Computed values

beta-silver metavanadate in No. 8, fluorine-for-oxygen substitution, 2a position with (x, y, z) = (0.29, 0, 0.62) by r²SCAN with HSE06 band edges (remark: further charges may be stable) → ZPL for capture of a valence-band hole (initial charge state 0) 1.60 eV, structural relaxation energy after a defect of charge 0 captures a hole 0.55 eV, mean phonon energy of the q → q + 1 hole-capture transition with q = 0 76 meV, lower limit of the Huang-Rhys parameter for hole capture at q = 0 7.3, luminescence peak if a centre of charge 0 captures a hole radiatively 1.05 eV
La2AgP2O in C2/m, C on O's site by r²SCAN with HSE06 band edges (remark: further charges may be stable) → zero-phonon line for electron capture in charge state -1 0.40 eV, relaxation energy for electron capture in charge state -1 0.21 eV, mean phonon energy ħω for electron capture at q = -1 27 meV, lower-bound estimate of the Huang–Rhys parameter S for electron trapping in charge state -1 8.0, classical barrier height E_b for radiationless electron capture at defect charge -1 0.04 eV
orthorhombic InGa₂N₃ in No. 36, carbon-for-nitrogen substitution, 4a position with (x, y, z) = (0, 0.19, 0.59) by r²SCAN with HSE06 band edges → zero-phonon line for electron capture in charge state 0 1.17 eV, relaxation energy for electron capture in charge state 0 0.41 eV, mean phonon energy ħω for electron capture at q = 0 54 meV, lower-bound estimate of the Huang–Rhys parameter S for electron trapping in charge state 0 7.6, classical barrier height E_b for radiationless electron capture at defect charge 0 0.35 eV, PL band maximum ħω_max for radiative capture of a CBM electron in charge state 0 0.76 eV
rhombohedral ordered MgTe₀.₂₅Se₀.₇₅ in No. 160, vacancy on the magnesium sublattice, 3a position with (x, y, z) = (0, 0, 0) by r²SCAN+rVV10 with HSE06 band edges (remark: further charges may be stable) → zero-phonon line for electron capture in charge state -1 0.50 eV, relaxation energy for electron capture in charge state -1 0.37 eV, mean phonon energy ħω for electron capture at q = -1 29 meV, lower-bound estimate of the Huang–Rhys parameter S for electron trapping in charge state -1 13.0, classical barrier height E_b for radiationless electron capture at defect charge -1 0.01 eV
triclinic Ba₈Al₁₀O₅(BO₃)₁₂ in No. 2, beryllium-for-boron substitution, 2i site at (0.32, 0.15, 0.09) by r²SCAN with HSE06 band edges (remark: further charges may be stable) → zero-phonon line for electron capture in charge state 0 4.37 eV, relaxation energy for electron capture in charge state 0 1.38 eV, mean phonon energy ħω for electron capture at q = 0 76 meV, classical barrier height E_b for radiationless electron capture at defect charge 0 1.62 eV, PL band maximum ħω_max for radiative capture of a CBM electron in charge state 0 2.99 eV, luminescence band width at 300 K for capture of an electron by the defect with charge 0 0.81 eV
orthorhombic CsTbZnSe₃ in No. 63, zinc-on-terbium antisite defect by r²SCAN+rVV10 with HSE06 band edges → zero-phonon line for electron capture in charge state 0 2.10 eV, relaxation energy for electron capture in charge state 0 0.83 eV, mean phonon energy ħω for electron capture at q = 0 16 meV, lower-bound estimate of the Huang–Rhys parameter S for electron trapping in charge state 0 52.8, classical barrier height E_b for radiationless electron capture at defect charge 0 0.49 eV, PL band maximum ħω_max for radiative capture of a CBM electron in charge state 0 1.27 eV
rhombohedral ordered Hg₀.₂₅Cd₀.₇₅Cl₂ in No. 166, lithium-for-mercury substitution by r²SCAN+rVV10 with HSE06 band edges (remark: further charges may be stable) → zero-phonon line for electron capture in charge state 0 2.58 eV, relaxation energy for electron capture in charge state 0 1.54 eV, mean phonon energy ħω for electron capture at q = 0 26 meV, lower-bound estimate of the Huang–Rhys parameter S for electron trapping in charge state 0 59.3, classical barrier height E_b for radiationless electron capture at defect charge 0 0.18 eV, PL band maximum ħω_max for radiative capture of a CBM electron in charge state 0 1.04 eV
antifluorite Na2Se in Fm-3m, interstitial Se by r²SCAN+rVV10 with HSE06 band edges (remark: further charges may be stable) → ZPL for capture of a valence-band hole (initial charge state -1) 2.34 eV, structural relaxation energy after a defect of charge -1 captures a hole 1.42 eV, luminescence peak if a centre of charge -1 captures a hole radiatively 0.91 eV, emission FWHM at 300 K for hole capture in charge state -1 0.64 eV
AgMg2InSe4 in I-42m, interstitial H by r²SCAN+rVV10 with HSE06 band edges → ZPL for capture of a valence-band hole (initial charge state -1) 1.23 eV, structural relaxation energy after a defect of charge -1 captures a hole 0.74 eV, mean phonon energy of the q → q + 1 hole-capture transition with q = -1 8 meV, lower limit of the Huang-Rhys parameter for hole capture at q = -1 87.8, classical nonradiative hole-trapping barrier (defect charge -1 before capture) 0.08 eV, luminescence peak if a centre of charge -1 captures a hole radiatively 0.49 eV
hexagonal La₃CuGeSe₇ in No. 173, vacancy on the lanthanum sublattice by r²SCAN+rVV10 with HSE06 band edges (remark: further charges may be stable) → zero-phonon line for electron capture in charge state -2 1.09 eV, relaxation energy for electron capture in charge state -2 0.23 eV, mean phonon energy ħω for electron capture at q = -2 18 meV, lower-bound estimate of the Huang–Rhys parameter S for electron trapping in charge state -2 12.7, classical barrier height E_b for radiationless electron capture at defect charge -2 0.82 eV, PL band maximum ħω_max for radiative capture of a CBM electron in charge state -2 0.86 eV
X1-yttrium monosilicate, oxygen self-interstitial by r²SCAN with HSE06 band edges (remark: further charges may be stable) → zero-phonon line for electron capture in charge state 0 3.60 eV, relaxation energy for electron capture in charge state 0 3.78 eV
SnO in Pmn21, interstitial Sn by r²SCAN+rVV10 with HSE06 band edges (remark: further charges may be stable) → ZPL for capture of a valence-band hole (initial charge state +1) 1.07 eV, structural relaxation energy after a defect of charge +1 captures a hole 0.20 eV, mean phonon energy of the q → q + 1 hole-capture transition with q = +1 39 meV, classical nonradiative hole-trapping barrier (defect charge +1 before capture) 0.92 eV, luminescence peak if a centre of charge +1 captures a hole radiatively 0.87 eV, emission FWHM at 300 K for hole capture in charge state +1 0.26 eV